DFT results

Formula	Space group	Method	Electron λ$_{mfp}$(300 K) [nm]
CaAg10Al2	Fmmm	phonons alone in PBEsol, at 300 K	15.6
ZnSc$_{2}$B$_{6}$	Pbam, no. 55	phonons alone in PBEsol, at 300 K	12.3